{"compound": "K₂IBr", "space_group": "#166", "method": "r²SCAN+rVV10", "isochoric specific heat at 298 K [J/(g K)]": 0.344}
{"compound": "NiMnF₆", "space_group": "#148", "method": "r²SCAN+U", "isochoric specific heat at 298 K [J/(g K)]": 0.698}
{"compound": "K₂CaSi₂O₅(CO₃)", "space_group": "#182", "method": "r2SCAN", "isochoric specific heat at 298 K [J/(g K)]": 0.755}
{"compound": "B1 PbTe", "method": "r²SCAN+rVV10", "isochoric specific heat at 298 K [J/(g K)]": 0.147}